r²SCAN predicts that Ni2In-type CaF2 has a unit cell volume (6 atoms) of 72.06 Å³ and a volume per atom of 12.01 Å³.

SevenNet-l3i5 (machine-learned potential) gives PdAl in P213, #198 a unit cell volume (8 atoms) of 118.2 Å³.

r2SCANh gives Cs4Pb3Sn in P-43n, #218 a unit cell volume (64 atoms) of 3247 Å³.

GGA-PBEsol predicts that Cs2SiBrI5 in I4mm, #107 has a cell volume V of 707.4 Å³, a number of atoms in the cell of 18 and a volume per atom of 39.30 Å³.

r²SCAN predicts that NdLuF6 in P321, #150 has a cell volume of 287.0 Å³ and a number of atoms in the cell of 24.

HSE06+D3 predicts that Sb2S3 in R-3m, #166 has a cell volume (hexagonal axes, Z = 3) of 365.5 Å³.

r²SCAN predicts that CaMg2Zn3 in P4/mmm has a unit-cell volume of 116.5 Å³ and a number of formula units Z of 1.

r2SCAN+D4 gives Rb2CdF2Cl2 in I4/mmm, #139 a unit cell volume of 328.5 Å³, a number of atoms in the cell of 14 and a volume per atom of 23.47 Å³.

HSE06+D3 gives Ru5Os3PdPt in R-3m, #166 a volume of the unit cell (hexagonal axes) of 799.8 Å³ and a number of atoms in the cell of 60.

PET-OMat-S (machine-learned potential) gives Cu2HgZrS2Te2 in C2, #5 a volume of the conventional unit cell of 413.9 Å³, a number of atoms in the cell of 16 and a volume per atom of 25.87 Å³.

r²SCAN predicts that NaBa3TaO6 in R-3c has a cell volume (hexagonal axes) of 1096 Å³, a number of atoms in the cell of 66 and a volume per atom of 16.60 Å³.

r²SCAN predicts that Mg4PbSi in P4/mmm, #123 has a volume of the unit cell (Z = 1) of 142.7 Å³ and a volume per atom of 23.78 Å³.